First-principles data

Formula; Symmetry; System; Functional; Average volume per atom [Å³/atom]
AlSbO3; R-3; -; r2SCAN+rVV10; 13.9
SnPbSe2; Cm; -; LDA; 27.8
chalcopyrite LiGaTe2; I-42d; -; BEEF-vdW; 31.2
Hf2SnS2Se4; P3m1; at 2 GPa; HSE06+D3; 23.2
RhPtAgAl; F-43m; at 15 GPa; TM; 14.0
ZrNaRbTe3; C2/c; -; r2SCAN+rVV10; 36.9
ordered Cs1.5Rb0.5Po; P-4m2; -; r2SCAN+rVV10; 59.8
In6BAsP2Sb4; Cm; -; PET-MAD-S 1.6 (machine-learned potential); 28.3